Calculated properties

Pt2STe (space group Fmmm) by PET-OMAD-S (machine-learned potential) (remark: doubtful: the cell and its end members may not have kept one structure) → mixing energy relative to PtS and PtTe in the P42/mmc structure 116.9 meV atom⁻¹
Cl6Hg2Sn (space group C2/m) by DFT-HSE06 → calculated VBM–CBM gap 2.50 eV
GaAl3N4 (space group P-4m2), +3% uniaxial strain along [001] by PBEsol on HSE06 bands with spin–orbit coupling → spherically averaged electron mobility μ_n (300 K) 545.4 cm²/Vs, electron mobility μ_e in the loading direction at T = 300 K 634.0 cm²/Vs, electron mobility μ_e at 300 K averaged over directions normal to the stress axis 501.1 cm²/Vs, isotropically averaged hole mobility (T = 300 K) 37.08 cm²/Vs, longitudinal hole mobility μ_h (along the stress, T = 300 K) 21.07 cm²/Vs, average hole mobility perpendicular to the stress at 300 K 45.08 cm²/Vs [experiment: Al0.75Ga0.25N (alloy, P63mc): electron mobility = 23.3 cm²/(V s) (film, 8.1e+18 carriers per cm³, n-type, Si-doped)]
MgO2Zn (space group R3m), F-on-O substitution (next to 3 Mg and 1 Zn), under +3% of biaxial strain in the (0001) plane ({111} on the underlying cubic axes), 12.5% F by DFT-r2SCAN → calculated maximum bandgap in the neighbourhood of the Fermi energy 1.609 eV, calculated E_LUMO − E_HOMO 0.000 eV [experiment: Mg0.5Zn0.5O (alloy): band gap = 4.5 eV (film, metastable solid solution)]
Pb4SSeTe2 (space group R3m), +1% biaxial strain in the (0001) plane by mBJ → effective mass of electrons 0.18 mₑ
B20 NiSi by DFT-PBEsol → thermal pressure coefficient at 300 K (PBEsol) 7.42 MPa/K
SrB2O4 (space group C2/c) by r²SCAN+rVV10 → mass per unit volume 3.41 g/cm3, cohesive energy 6.65 eV per atom
AlBN2 (space group R3m), -1.5% biaxial strain in the (0001) plane by DFT-PBEsol (remark: doubtful) → directionally averaged hole effective mass (harmonic mean) 0.884 mₑ